Computed values

formula & space group & functional & result \\
\hline
MnAsTe & P21/c & r2SCAN & volume of the unit cell (Z = 4) 285.8 Å³ \\
Cd3PbSe4 & Pmmm & MS-PBEl & volume of the unit cell 198.9 Å³; number of atoms in the cell 8 \\
CaLaAlGaSi2 & C2/m & PBEsol & volume of the unit cell (Z = 4) 519.1 Å³ \\
NiSc$_{5}$Nb$_{6}$O$_{24}$ & P2/c, No. 13 & r2SCAN & volume of the unit cell (72 atoms) 827.3 Å³; volume per atom 11.49 Å³ \\
Ba$_{2}$Ca$_{2}$BiAsO & I4mm, No. 107 & r2SCAN+rVV10 & volume of the unit cell (Z = 2) 403.6 Å³ \\
Mg$_{17}$Al$_{11}$Pb & Cm, No. 8 & r2SCAN & volume of the unit cell 1173 Å³; number of atoms in the cell 58 \\
MgHg2ZnS4 & I-42m & HSE06 & volume of the unit cell 376.0 Å³; number of formula units Z 2 \\
Au$_{2}$CuBi & P4/mmm, No. 123 & PBEsol & volume of the unit cell (4 atoms) 74.37 Å³ \\
MgCd3Se2Te2 & Cmm2 & LDA & volume of the unit cell 475.1 Å³; number of formula units Z 2; volume per atom 29.70 Å³ \\
BaAgGa$_{3}$ & I4mm, No. 107 & PET-OMAD-S (machine-learned potential) & volume of the unit cell (10 atoms) 222.3 Å³ \\
SrPt$_{2}$Zn$_{3}$ & P6/mmm, No. 191 & PET-MAD-S 1.6 (machine-learned potential) & volume of the unit cell 110.8 Å³; number of formula units Z 1 \\
Al2In2AsSb3 & Amm2 & PET-OMAD-S (machine-learned potential) & volume of the unit cell 480.7 Å³; number of formula units Z 2 \\
LaRhPoO$_{6}$ & P312, No. 149 & PBEsol & volume of the unit cell 129.1 Å³; number of atoms in the cell 9; volume per atom 14.34 Å³ \\
CePt$_{2}$Be$_{4}$ & P4$_{2}$/mnm, No. 136 & PBE & volume of the unit cell 193.2 Å³; number of formula units Z 2; volume per atom 13.80 Å³ \\
Ba$_{2}$Zn$_{7}$Cd & P$\bar{4}$m2, No. 115 & r2SCAN & volume of the unit cell 227.6 Å³; number of atoms in the cell 10 \\
La$_{3}$Pt$_{4}$Ga$_{4}$ & Immm, No. 71 & HSE06 & volume of the unit cell 467.3 Å³; number of formula units Z 2 \\
NbW & Fd$\bar{3}$m, No. 227 & r2SCAN & volume of the unit cell (Z = 8) 268.3 Å³; volume per atom 16.77 Å³ \\
C10H16Br2N2O2S & P-1 & r2SCAN+rVV10 & volume of the unit cell 647.5 Å³; number of formula units Z 2 \\
ScPb2BiO6 & Amm2 & MACE-MPA-0 (machine-learned potential) & volume of the unit cell (Z = 2) 307.3 Å³; volume per atom 15.37 Å³ \\
Mg$_{2}$MnAs$_{2}$ & Ibam, No. 72 & r2SCAN & volume of the unit cell (Z = 4) 392.6 Å³ \\
SnGeSi & P3m1 & r2SCAN & volume of the unit cell (Z = 2) 154.4 Å³ \\
TaCuAl & Cmcm & PBE & volume of the unit cell (24 atoms) 350.6 Å³; volume per atom 14.61 Å³ \\
Na$_{2}$TlPuCl$_{6}$ & R3, No. 146 & r2SCAN+rVV10 & volume of the unit cell (hexagonal axes, 30 atoms) 846.0 Å³ \\
Cd$_{2}$ZnS$_{3}$ & P3m1, No. 156 & PBE & volume of the unit cell (6 atoms) 144.4 Å³ \\